First-principles data

LiC2O2 [C2/m] was studied in mBEEF, where its cell volume V equals 219.2 Å³, its number of formula units Z equals 4 and its volume per atom equals 10.96 Å³.
Within MACE-MPA-0+D3(BJ) (machine-learned potential), Ca2K5P3 [I4/mmm] is found to have a cell volume V (Z = 2) of 582.5 Å³.
Within PBE, SrFe2HfO6 [P4/mmm] is found to have a cell volume V (10 atoms) of 106.0 Å³.
Within r2SCAN+rVV10, Fe3Cs7O8 [P1] is found to have a cell volume V (18 atoms) of 408.4 Å³ and a volume per atom of 22.69 Å³.
Within PBEsol, MnTi2F9 [P-3m1] is found to have a cell volume V (Z = 1) of 182.5 Å³ and a volume per atom of 15.20 Å³.
Within r2SCAN, Cm2SeF4 [R-3m] is found to have a cell volume V (hexagonal axes, 21 atoms) of 329.1 Å³.
ZrBiRbS4 [Pnma] was studied in r2SCAN+rVV10, where its cell volume V equals 719.6 Å³ and its number of atoms in the cell equals 28.
Within HSE06, AgNiPt8 [P2/m] (remark: doubtful) is found to have a cell volume V of 151.2 Å³, a number of atoms in the cell of 10 and a volume per atom of 15.12 Å³.
SnY2Tl2S5 [R3m] was studied in r2SCAN+rVV10, where its cell volume V (hexagonal axes, 60 atoms) equals 1540 Å³.
Within PBEsol, ZrTa3C4 [Pmmm] is found to have a cell volume V of 90.54 Å³, a number of formula units Z of 1 and a volume per atom of 11.32 Å³.
Cd2SnGeAs4 [P-42m] was studied in PET-OMAD-S (machine-learned potential), where its cell volume V equals 212.4 Å³ and its number of formula units Z equals 1.
FeCo4Ni2 [R3m] was studied in SevenNet-0 (machine-learned potential), where its cell volume V (hexagonal axes, 21 atoms) equals 218.3 Å³.
Within SevenNet-l3i5 (machine-learned potential), Ga3AlHgSb4Te [Pm] is found to have a cell volume V of 621.3 Å³ and a number of formula units Z of 2.
SnSiO4 [Pmn2_1] was studied in rigid-ion Morse (force field), where its cell volume V equals 121.5 Å³ and its number of formula units Z equals 2.
GaIn2Mg [P4/mmm] was studied in r2SCAN, where its cell volume V equals 88.96 Å³, its number of atoms in the cell equals 4 and its volume per atom equals 22.24 Å³.
Within rev-vdW-DF2, Ge2S3 [Pnma] is found to have a cell volume V (20 atoms) of 408.9 Å³.
Hf2NiGa3 [R-3m] was studied in LAK, where its cell volume V (hexagonal axes) equals 293.3 Å³ and its number of formula units Z equals 3.
InBNP [Pmc2_1] was studied in LDA, where its cell volume V (Z = 2) equals 106.2 Å³.
Ni5Fe [Cmmm] was studied in MEAM (force field), where its cell volume V (Z = 2) equals 133.6 Å³.
HfSi2N4 [Cc] was studied in PET-OMAD-S (machine-learned potential), where its cell volume V (Z = 4) equals 296.8 Å³.
Within LDA, 4H-Ge [P63/mmc] is found to have a cell volume V (8 atoms) of 182.0 Å³.
Within PBEsol, Zn2FeNb [P4/mmm] is found to have a cell volume V (Z = 1) of 55.67 Å³.
Pd8Fe2Si [C2/m] was studied in r2SCAN, where its cell volume V equals 317.0 Å³ and its number of atoms in the cell equals 22.
Within r2SCAN, AlCu2Au [F-43m] is found to have a cell volume V (Z = 4) of 219.3 Å³.